Simulation summary

orthorhombic CsNiTiOF5 in No. 74 by r2SCAN+U → conventional cell volume (36 atoms) 549.4 Å³
HgZn3S2Te2 in P3m1 by SG4 → conventional cell volume (8 atoms) 198.6 Å³